Computed values

When Ba2CuTaS5 (Cmc21) is calculated with HSE06, the theoretical energy gap is 0.26 eV.
When C$_{28}$H$_{22}$Cl$_{2}$N$_{2}$ (P$\bar{1}$) is calculated with HSE06, the theoretical energy gap is 1.92 eV.